{"compound": "Ca2TiO4", "space_group": "Pnma", "system": "F on O's site, site 8d at 0.16 0.54 0.28", "method": "r2SCAN with HSE06 band edges", "zero phonon line (hole capture at charge 0) [eV]": 4.51, "relaxation energy (hole capture at charge 0) [eV]": 1.28, "mean phonon energy (hole capture at charge 0) [meV]": 68, "lower bound on the Huang Rhys factor (hole capture at charge 0)": 18.9, "classical barrier to nonradiative capture (hole capture at charge 0) [eV]": 2.03, "emission peak if radiative (hole capture at charge 0) [eV]": 3.23}
{"compound": "GeSb2Te4", "space_group": "R3m", "system": "interstitial Sb", "method": "r2SCAN+rVV10 with HSE06 band edges", "remark": "further charges may be stable", "zero phonon line (hole capture at charge +2) [eV]": 0.25, "relaxation energy (hole capture at charge +2) [eV]": 0.13}
{"compound": "tetragonal MgCdSe2", "space_group": "P-4m2", "system": "point defect Se(i)", "method": "r2SCAN+rVV10 with HSE06 band edges", "zero phonon line (electron capture at charge +1) [eV]": 2.06, "relaxation energy (electron capture at charge +1) [eV]": 0.32, "mean phonon energy (electron capture at charge +1) [meV]": 26, "lower bound on the Huang Rhys factor (electron capture at charge +1)": 12.4, "classical barrier to nonradiative capture (electron capture at charge +1) [eV]": 2.37, "emission peak if radiative (electron capture at charge +1) [eV]": 1.74}
{"compound": "1T-HfS2", "space_group": "P-3m1", "system": "P on S's site", "method": "r2SCAN+rVV10 with HSE06 band edges", "zero phonon line (electron capture at charge 0) [eV]": 1.23, "relaxation energy (electron capture at charge 0) [eV]": 0.49, "mean phonon energy (electron capture at charge 0) [meV]": 25, "lower bound on the Huang Rhys factor (electron capture at charge 0)": 19.3, "classical barrier to nonradiative capture (electron capture at charge 0) [eV]": 0.28, "emission peak if radiative (electron capture at charge 0) [eV]": 0.74}
{"compound": "tetragonal Rb2K2OI2", "space_group": "I4/mmm", "system": "point defect V(O)", "method": "r2SCAN+rVV10 with HSE06 band edges", "remark": "further charges may be stable", "zero phonon line (electron capture at charge +2) [eV]": 1.99, "relaxation energy (electron capture at charge +2) [eV]": 0.50, "mean phonon energy (electron capture at charge +2) [meV]": 16, "lower bound on the Huang Rhys factor (electron capture at charge +2)": 31.8, "classical barrier to nonradiative capture (electron capture at charge +2) [eV]": 1.12, "emission peak if radiative (electron capture at charge +2) [eV]": 1.49}
{"compound": "orthorhombic TaI2Cl2", "space_group": "Immm", "system": "point defect H(i)", "method": "r2SCAN+rVV10 with HSE06 band edges", "remark": "further charges may be stable", "zero phonon line (hole capture at charge 0) [eV]": 1.14, "relaxation energy (hole capture at charge 0) [eV]": 0.28, "emission peak if radiative (hole capture at charge 0) [eV]": 0.87, "emission width at 300 K (hole capture at charge 0) [eV]": 0.29}
{"compound": "monoclinic Sr2Bi2O2S3", "space_group": "C2/m", "system": "point defect H(i)", "method": "r2SCAN with HSE06 band edges", "zero phonon line (hole capture at charge -1) [eV]": 1.32, "relaxation energy (hole capture at charge -1) [eV]": 1.48}
{"compound": "Mg2VN3", "space_group": "Cmc21", "system": "C on N's site, site 4a at 0 0.36 0.13", "method": "r2SCAN with HSE06 band edges", "zero phonon line (electron capture at charge 0) [eV]": 1.71, "relaxation energy (electron capture at charge 0) [eV]": 0.39, "mean phonon energy (electron capture at charge 0) [meV]": 78, "emission peak if radiative (electron capture at charge 0) [eV]": 1.32}
{"compound": "fibrous red P", "space_group": "P-1", "system": "point defect H(i)", "method": "r2SCAN+rVV10 with HSE06 band edges", "zero phonon line (hole capture at charge -1) [eV]": 1.44, "relaxation energy (hole capture at charge -1) [eV]": 0.28, "emission peak if radiative (hole capture at charge -1) [eV]": 1.16, "emission width at 300 K (hole capture at charge -1) [eV]": 0.31}
{"compound": "Hf7ZrO16", "space_group": "P1", "system": "Er on Zr's site", "method": "r2SCAN with HSE06 band edges", "zero phonon line (electron capture at charge 0) [eV]": 5.10, "relaxation energy (electron capture at charge 0) [eV]": 1.09, "mean phonon energy (electron capture at charge 0) [meV]": 49, "lower bound on the Huang Rhys factor (electron capture at charge 0)": 22.2, "classical barrier to nonradiative capture (electron capture at charge 0) [eV]": 3.68, "emission peak if radiative (electron capture at charge 0) [eV]": 4.01}
{"compound": "monoclinic ScGa3N4", "space_group": "Cm", "system": "point defect V(Ga), Wyckoff site 2a, x = 0.5, y = 0, z = 0.49", "method": "r2SCAN with HSE06 band edges", "remark": "further charges may be stable", "zero phonon line (hole capture at charge -2) [eV]": 1.81, "relaxation energy (hole capture at charge -2) [eV]": 0.32, "mean phonon energy (hole capture at charge -2) [meV]": 59, "lower bound on the Huang Rhys factor (hole capture at charge -2)": 5.3, "classical barrier to nonradiative capture (hole capture at charge -2) [eV]": 1.76, "emission peak if radiative (hole capture at charge -2) [eV]": 1.50}
{"compound": "wurtzite-derived Mg2SbN3", "system": "point defect Li(Mg)", "method": "r2SCAN with HSE06 band edges", "remark": "further charges may be stable", "zero phonon line (electron capture at charge 0) [eV]": 1.68, "relaxation energy (electron capture at charge 0) [eV]": 0.61, "mean phonon energy (electron capture at charge 0) [meV]": 57, "lower bound on the Huang Rhys factor (electron capture at charge 0)": 10.6, "classical barrier to nonradiative capture (electron capture at charge 0) [eV]": 0.47, "emission peak if radiative (electron capture at charge 0) [eV]": 1.07}
{"compound": "celestine (SrSO4)", "space_group": "Pnma", "system": "interstitial Cu", "method": "r2SCAN with HSE06 band edges", "zero phonon line (electron capture at charge +2) [eV]": 6.39, "relaxation energy (electron capture at charge +2) [eV]": 1.86, "mean phonon energy (electron capture at charge +2) [meV]": 63, "lower bound on the Huang Rhys factor (electron capture at charge +2)": 29.4, "classical barrier to nonradiative capture (electron capture at charge +2) [eV]": 2.77, "emission peak if radiative (electron capture at charge +2) [eV]": 4.53}
{"compound": "orthorhombic Y2TeSe2", "space_group": "Immm", "system": "point defect N(Te)", "method": "r2SCAN+rVV10 with HSE06 band edges", "remark": "further charges may be stable", "zero phonon line (electron capture at charge 0) [eV]": 1.82, "relaxation energy (electron capture at charge 0) [eV]": 0.38, "mean phonon energy (electron capture at charge 0) [meV]": 21, "lower bound on the Huang Rhys factor (electron capture at charge 0)": 18.3, "classical barrier to nonradiative capture (electron capture at charge 0) [eV]": 1.39, "emission peak if radiative (electron capture at charge 0) [eV]": 1.45}
{"compound": "alpha-CaAlF5", "space_group": "C2/c", "system": "O on F's site, site 4e at 0 0.06 0.25", "method": "r2SCAN with HSE06 band edges", "zero phonon line (electron capture at charge 0) [eV]": 5.55, "relaxation energy (electron capture at charge 0) [eV]": 2.21, "mean phonon energy (electron capture at charge 0) [meV]": 60, "lower bound on the Huang Rhys factor (electron capture at charge 0)": 36.7, "classical barrier to nonradiative capture (electron capture at charge 0) [eV]": 1.26, "emission peak if radiative (electron capture at charge 0) [eV]": 3.34}
{"compound": "tetragonal AgCd2AlTe4", "space_group": "I-42m", "system": "point defect Cr(Al)", "method": "r2SCAN+rVV10 with HSE06 band edges", "zero phonon line (hole capture at charge -1) [eV]": 1.05, "relaxation energy (hole capture at charge -1) [eV]": 0.17, "mean phonon energy (hole capture at charge -1) [meV]": 14, "lower bound on the Huang Rhys factor (hole capture at charge -1)": 12.0, "classical barrier to nonradiative capture (hole capture at charge -1) [eV]": 1.15, "emission peak if radiative (hole capture at charge -1) [eV]": 0.88}
{"compound": "triclinic Nb2Se9", "space_group": "P-1", "system": "point defect V(Se), Wyck. 2i, x/a = 0.23, y/b = 0.43, z/c = 0.09", "method": "r2SCAN+rVV10 with HSE06 band edges", "remark": "further charges may be stable; From another starting structure this defect rearranged the whole cell, so a lower form exists, its energies are upper limits, and its levels may be wrong", "zero phonon line (hole capture at charge -2) [eV]": 0.90, "relaxation energy (hole capture at charge -2) [eV]": 0.31, "mean phonon energy (hole capture at charge -2) [meV]": 12, "classical barrier to nonradiative capture (hole capture at charge -2) [eV]": 0.28, "emission peak if radiative (hole capture at charge -2) [eV]": 0.59, "emission width at 300 K (hole capture at charge -2) [eV]": 0.30}
{"compound": "orthorhombic ZrP2O7", "space_group": "Pnnm", "system": "point defect Ta(Zr)", "method": "r2SCAN with HSE06 band edges", "remark": "further charges may be stable; The perfect crystal gains by a distortion that a defect or a carrier set off in another calculation, so it is probably unstable at 0 K, and these numbers are for the undistorted form", "zero phonon line (hole capture at charge 0) [eV]": 4.76, "relaxation energy (hole capture at charge 0) [eV]": 1.12, "mean phonon energy (hole capture at charge 0) [meV]": 123, "lower bound on the Huang Rhys factor (hole capture at charge 0)": 9.1, "classical barrier to nonradiative capture (hole capture at charge 0) [eV]": 2.97, "emission peak if radiative (hole capture at charge 0) [eV]": 3.64}
{"compound": "hexagonal Bi2Si3O9", "space_group": "P6_3/m", "system": "point defect V(O), Wyckoff position 6h (0.06, 0.81, 0.25)", "method": "r2SCAN with HSE06 band edges", "remark": "further charges may be stable", "zero phonon line (electron capture at charge +2) [eV]": 2.68, "relaxation energy (electron capture at charge +2) [eV]": 1.75, "mean phonon energy (electron capture at charge +2) [meV]": 31, "lower bound on the Huang Rhys factor (electron capture at charge +2)": 55.7, "classical barrier to nonradiative capture (electron capture at charge +2) [eV]": 0.12, "emission peak if radiative (electron capture at charge +2) [eV]": 0.93}
{"compound": "monoclinic Sr5Ti2N6", "space_group": "C2/c", "system": "point defect Nb(Ti)", "method": "r2SCAN with HSE06 band edges", "remark": "further charges may be stable", "zero phonon line (hole capture at charge 0) [eV]": 1.87, "relaxation energy (hole capture at charge 0) [eV]": 0.48, "mean phonon energy (hole capture at charge 0) [meV]": 68, "lower bound on the Huang Rhys factor (hole capture at charge 0)": 7.2, "emission peak if radiative (hole capture at charge 0) [eV]": 1.38}
{"compound": "HfZrO4", "space_group": "Cmmm", "system": "point defect N(O), 4g (0.3, 0, 0)", "method": "HSE06", "zero phonon line (electron capture at charge 0) [eV]": 3.49, "relaxation energy (electron capture at charge 0) [eV]": 1.32, "mean phonon energy (electron capture at charge 0) [meV]": 54, "lower bound on the Huang Rhys factor (electron capture at charge 0)": 24.5, "classical barrier to nonradiative capture (electron capture at charge 0) [eV]": 0.88, "emission peak if radiative (electron capture at charge 0) [eV]": 2.16}
{"compound": "monoclinic MgTi2O2(PO4)2", "space_group": "P2_1/c", "system": "point defect Er(Mg)", "method": "r2SCAN with HSE06 band edges", "remark": "further charges may be stable", "zero phonon line (hole capture at charge 0) [eV]": 3.90, "relaxation energy (hole capture at charge 0) [eV]": 0.92, "mean phonon energy (hole capture at charge 0) [meV]": 100, "lower bound on the Huang Rhys factor (hole capture at charge 0)": 9.2, "classical barrier to nonradiative capture (hole capture at charge 0) [eV]": 2.40, "emission peak if radiative (hole capture at charge 0) [eV]": 2.98}
{"compound": "orthorhombic Ca2BiVO6", "space_group": "Cmc2_1", "system": "point defect Bi(Ca)", "method": "r2SCAN with HSE06 band edges", "zero phonon line (hole capture at charge 0) [eV]": 3.05, "relaxation energy (hole capture at charge 0) [eV]": 0.93, "mean phonon energy (hole capture at charge 0) [meV]": 78, "lower bound on the Huang Rhys factor (hole capture at charge 0)": 12.0, "classical barrier to nonradiative capture (hole capture at charge 0) [eV]": 1.22, "emission peak if radiative (hole capture at charge 0) [eV]": 2.13}
{"compound": "ZnAl2O4 spinel", "space_group": "Fd-3m", "system": "point defect Li(Zn)", "method": "DD-RSH-CAM", "remark": "further charges may be stable", "zero phonon line (electron capture at charge 0) [eV]": 5.86, "relaxation energy (electron capture at charge 0) [eV]": 1.73, "mean phonon energy (electron capture at charge 0) [meV]": 75, "lower bound on the Huang Rhys factor (electron capture at charge 0)": 23.2, "classical barrier to nonradiative capture (electron capture at charge 0) [eV]": 2.45, "emission peak if radiative (electron capture at charge 0) [eV]": 4.13}